Computed values

| Compound | Space group | Case | Theory | Debye temperature from elastic constants [K] |
|---|---|---|---|---|
| CaCd | Pm-3m | on the lattice of SrCd | GGA-PBE | 184.5 |